Simulation summary

compound	space group	functional	result
NbNi	R-3m	r²SCAN	unit cell volume (hexagonal axes, Z = 39) 1094 Å³
In6NiCo3	Cm	r²SCAN	unit cell volume 360.4 Å³; number of atoms in the cell 20
vacancy-ordered double perovskite Rb2SnCl6	Fm-3m	PET-MAD-S 1.6 (machine-learned potential)	unit cell volume 1048 Å³; number of atoms in the cell 36; volume per atom 29.10 Å³
In2Ag2TeSe3	C2	PBEsol	unit cell volume (16 atoms) 458.1 Å³
AlPO4	I-43m	r²SCAN	unit cell volume (48 atoms) 1003 Å³
Hf2Ba3O7	I4/mmm	r²SCAN	unit cell volume (Z = 2) 379.7 Å³
Zr9C4O2	P-3c1	r²SCAN	unit cell volume 452.4 Å³; number of atoms in the cell 30
AlInGa2P3As	Pm	r²SCAN	unit cell volume 178.9 Å³; number of atoms in the cell 8
Ni2In3Bi	Fmm2	HSE06	unit cell volume 461.7 Å³; number of formula units Z 4
Al4In2P3As3	Cm	PBEsol	unit cell volume (24 atoms) 557.1 Å³
Al3PSb2	Pmm2	PET-OMat-S (machine-learned potential)	unit cell volume 320.8 Å³; number of formula units Z 2
Pb6Se5S	P-62m	r²SCAN	unit cell volume 352.7 Å³; number of atoms in the cell 12